Computed values

BaAg2SiTe4 (I222) by derived from the RPA on the volume (on r2SCAN's orbitals) => RPA mass density 5.803 g/cc